Calculated properties

crystal; symmetry; system; functional; result; lab value
CuPd₃O₄; Pmna, no. 53; -; r2SCAN+U, harmonic; "r2SCAN+U top-to-bottom frequency ratio of the first phonon gap (1 if gapless) 1.15; zero-point vibrational energy (ZPVE) calculated with r2SCAN+U 65.6 meV atom⁻¹; vibrational contribution to the entropy at T = 298 K from r2SCAN with a Hubbard U correction 159.2 J/(mol K)"; -
InWO4; Cmmm; -; harmonic phonons (r2SCAN+U, with PBEsol+U's Born charges); "r2SCAN+U top-to-bottom frequency ratio of the first phonon gap (1 if gapless) 1; zero-point vibrational energy (ZPVE) calculated with r2SCAN+U 68.3 meV atom⁻¹; vibrational contribution to the entropy at T = 298 K from r2SCAN with a Hubbard U correction 115.2 J/(mol K); vibrational heat capacity C_v at 298 K from r2SCAN+U harmonic phonons 112.8 J/(mol K)"; -
zircon-type gadolinium vanadate (GdVO4); -; -; harmonic phonons (r2SCAN+U, with PBEsol+U's Born charges); "r2SCAN+U top-to-bottom frequency ratio of the first phonon gap (1 if gapless) 1.51; zero-point vibrational energy (ZPVE) calculated with r2SCAN+U 70.4 meV atom⁻¹; vibrational contribution to the entropy at T = 298 K from r2SCAN with a Hubbard U correction 123.6 J/(mol K); vibrational heat capacity C_v at 298 K from r2SCAN+U harmonic phonons 111.6 J/(mol K)"; GdVO4 (zircon type, I41/amd): heat capacity = 136.27 J/(mol K) (single crystal, 330 K, Nd-doped)
Ca₂MnTiO₅; Ima2, no. 46; -; harmonic phonons (r2SCAN+U, with PBEsol+U's Born charges); "r2SCAN+U top-to-bottom frequency ratio of the first phonon gap (1 if gapless) 1; zero-point vibrational energy (ZPVE) calculated with r2SCAN+U 60.4 meV atom⁻¹; vibrational contribution to the entropy at T = 298 K from r2SCAN with a Hubbard U correction 184.5 J/(mol K); vibrational heat capacity C_v at 298 K from r2SCAN+U harmonic phonons 179.1 J/(mol K)"; -
Li₄MoO₅; Cc, no. 9; -; r2SCAN+U, harmonic; "r2SCAN+U top-to-bottom frequency ratio of the first phonon gap (1 if gapless) 1.05; zero-point vibrational energy (ZPVE) calculated with r2SCAN+U 73.4 meV atom⁻¹; vibrational contribution to the entropy at T = 298 K from r2SCAN with a Hubbard U correction 157 J/(mol K); harmonic C_V per unit volume at 298 K from r2SCAN with a Hubbard U correction 3.47 MJ/(m³·K)"; -
potassium metavanadate (KVO₃); Pbcm, no. 57; element: V; r2SCAN+U, harmonic; "r2SCAN+U top-to-bottom frequency ratio of the first phonon gap (1 if gapless) 1.26; zero-point vibrational energy (ZPVE) calculated with r2SCAN+U 65.8 meV atom⁻¹; vibrational contribution to the entropy at T = 298 K from r2SCAN with a Hubbard U correction 126.0 J/(mol K); phonon band centre of V (r2SCAN with a Hubbard U correction) 404 1/cm; ⟨F⟩_V (r2SCAN+U) 794 N/m"; -
Cu₂PdO₃; Cccm, no. 66; -; harmonic phonons (r2SCAN+U, with PBEsol+U's Born charges); "r2SCAN+U top-to-bottom frequency ratio of the first phonon gap (1 if gapless) 1.02; zero-point vibrational energy (ZPVE) calculated with r2SCAN+U 64.8 meV atom⁻¹; vibrational contribution to the entropy at T = 298 K from r2SCAN with a Hubbard U correction 118.8 J/(mol K); vibrational heat capacity C_v at 298 K from r2SCAN+U harmonic phonons 115.2 J/(mol K)"; -
Sr₂Pb₂CuFeO₆; Pnc2, no. 30; -; harmonic phonons (r2SCAN+U, with PBEsol+U's Born charges); "r2SCAN+U top-to-bottom frequency ratio of the first phonon gap (1 if gapless) 1; zero-point vibrational energy (ZPVE) calculated with r2SCAN+U 45.8 meV atom⁻¹; vibrational contribution to the entropy at T = 298 K from r2SCAN with a Hubbard U correction 347 J/(mol K); vibrational heat capacity C_v at 298 K from r2SCAN+U harmonic phonons 258 J/(mol K)"; -
MgMo₂O₄; Fd3̄m, no. 227; -; harmonic phonons (r2SCAN+U, with PBEsol+U's Born charges); "r2SCAN+U top-to-bottom frequency ratio of the first phonon gap (1 if gapless) 1.06; zero-point vibrational energy (ZPVE) calculated with r2SCAN+U 68.8 meV atom⁻¹; vibrational contribution to the entropy at T = 298 K from r2SCAN with a Hubbard U correction 121.1 J/(mol K); vibrational heat capacity C_v at 298 K from r2SCAN+U harmonic phonons 131.6 J/(mol K)"; -
Sr₂Co(BO₃)₂; C2/m, no. 12; -; harmonic phonons (r2SCAN+U, with PBEsol+U's Born charges); "r2SCAN+U top-to-bottom frequency ratio of the first phonon gap (1 if gapless) 1.41; zero-point vibrational energy (ZPVE) calculated with r2SCAN+U 85.6 meV atom⁻¹; vibrational contribution to the entropy at T = 298 K from r2SCAN with a Hubbard U correction 206 J/(mol K); vibrational heat capacity C_v at 298 K from r2SCAN+U harmonic phonons 189 J/(mol K)"; -
VBO₄; P3₁21, no. 152; element: V; r2SCAN+U, harmonic; "r2SCAN+U top-to-bottom frequency ratio of the first phonon gap (1 if gapless) 1.05; zero-point vibrational energy (ZPVE) calculated with r2SCAN+U 98.9 meV atom⁻¹; vibrational contribution to the entropy at T = 298 K from r2SCAN with a Hubbard U correction 86.4 J/(mol K); phonon band centre of V (r2SCAN with a Hubbard U correction) 430 1/cm; ⟨F⟩_V (r2SCAN+U) 823 N/m; RMS displacement of V along one axis at 0 K (r2SCAN+U) 0.0385 angstrom"; -
LiNbO3-type ZnTiO3; R3c; element: Zn; r2SCAN+U, harmonic; "r2SCAN+U top-to-bottom frequency ratio of the first phonon gap (1 if gapless) 1.03; zero-point vibrational energy (ZPVE) calculated with r2SCAN+U 65.9 meV atom⁻¹; vibrational contribution to the entropy at T = 298 K from r2SCAN with a Hubbard U correction 93.5 J/(mol K); phonon band centre of Zn (r2SCAN with a Hubbard U correction) 167 1/cm; ⟨F⟩_Zn (r2SCAN+U) 139 N/m; RMS displacement of Zn along one axis at 0 K (r2SCAN+U) 0.0432 angstrom"; ZnTiO3 (R-3): standard entropy = 95 J/(mol K) (298 K)
SrNi₂(AsO₄)₂; R3̄, no. 148; -; harmonic phonons (r2SCAN+U, with PBEsol+U's Born charges); "r2SCAN+U top-to-bottom frequency ratio of the first phonon gap (1 if gapless) 1.18; zero-point vibrational energy (ZPVE) calculated with r2SCAN+U 70.2 meV atom⁻¹; vibrational contribution to the entropy at T = 298 K from r2SCAN with a Hubbard U correction 264 J/(mol K); vibrational heat capacity C_v at 298 K from r2SCAN+U harmonic phonons 242 J/(mol K)"; -
Ni₂FePdO₆; R3, no. 146; -; r2SCAN+U, harmonic; "r2SCAN+U top-to-bottom frequency ratio of the first phonon gap (1 if gapless) 1; zero-point vibrational energy (ZPVE) calculated with r2SCAN+U 67.2 meV atom⁻¹; vibrational contribution to the entropy at T = 298 K from r2SCAN with a Hubbard U correction 171 J/(mol K)"; -
MgFeO(BO₃) warwickite; -; -; harmonic phonons (r2SCAN+U, with PBEsol+U's Born charges); "r2SCAN+U top-to-bottom frequency ratio of the first phonon gap (1 if gapless) 1.02; zero-point vibrational energy (ZPVE) calculated with r2SCAN+U 91.6 meV atom⁻¹; vibrational contribution to the entropy at T = 298 K from r2SCAN with a Hubbard U correction 99.4 J/(mol K); vibrational heat capacity C_v at 298 K from r2SCAN+U harmonic phonons 115.5 J/(mol K)"; -
pyrochlore Lu₂V₂O₇; -; -; harmonic phonons (r2SCAN+U, with PBEsol+U's Born charges); "r2SCAN+U top-to-bottom frequency ratio of the first phonon gap (1 if gapless) 1.09; zero-point vibrational energy (ZPVE) calculated with r2SCAN+U 61.8 meV atom⁻¹; vibrational contribution to the entropy at T = 298 K from r2SCAN with a Hubbard U correction 245 J/(mol K); vibrational heat capacity C_v at 298 K from r2SCAN+U harmonic phonons 216 J/(mol K)"; -
rutile chromium dioxide (CrO2); P4₂/mnm, no. 136; -; r2SCAN+U, harmonic; "r2SCAN+U top-to-bottom frequency ratio of the first phonon gap (1 if gapless) 1; zero-point vibrational energy (ZPVE) calculated with r2SCAN+U 78.2 meV atom⁻¹; vibrational contribution to the entropy at T = 298 K from r2SCAN with a Hubbard U correction 40.5 J/(mol K)"; standard entropy = 51 J/(mol K) (298 K)
rock-salt nickel oxide (NiO); -; element: O; harmonic phonons (r2SCAN+U, with PBEsol+U's Born charges); "r2SCAN+U top-to-bottom frequency ratio of the first phonon gap (1 if gapless) 1.03; zero-point vibrational energy (ZPVE) calculated with r2SCAN+U 60.5 meV atom⁻¹; vibrational contribution to the entropy at T = 298 K from r2SCAN with a Hubbard U correction 37.0 J/(mol K); vibrational heat capacity C_v at 298 K from r2SCAN+U harmonic phonons 40.2 J/(mol K); phonon band centre of O (r2SCAN with a Hubbard U correction) 418 1/cm; ⟨F⟩_O (r2SCAN+U) 173 N/m"; standard entropy = 9.08 cal/(mol K) (298.15 K, low-temperature calorimetry), heat capacity = 10.55 cal/(mol K) (295.94 K)